Simulation summary

| crystal | space group | system | method | remark | result |
|---|---|---|---|---|---|
| monoclinic AgCdInS3 | Cm | S vacancy (V_S), 2a site at x = 0.5, y = 0, z = 0.25, growth conditions giving the lowest defect formation energy | r2SCAN+rVV10 with HSE06 band edges | - | defect formation energy of the +2 charge state for EF at the valence band edge 1.33 eV; defect formation energy of the 0 charge state for EF at the valence band edge 1.45 eV; defect formation energy of the -1 charge state for EF at the valence band edge 3.00 eV |
| orthorhombic La2S3 (dilanthanum trisulfide) | Pnma | La vacancy (V_La), 4c site (0.14, 0.25, 0.2), most favorable growth conditions for this defect | r2SCAN+rVV10 with HSE06 band edges | further charges may be stable | defect formation energy of the +3 charge state for EF at the valence band edge 1.66 eV; defect formation energy of the +1 charge state for EF at the valence band edge 2.51 eV; defect formation energy of the 0 charge state for EF at the valence band edge 3.66 eV; defect formation energy of the -1 charge state for EF at the valence band edge 4.03 eV; defect formation energy of the -3 charge state for EF at the valence band edge 5.71 eV |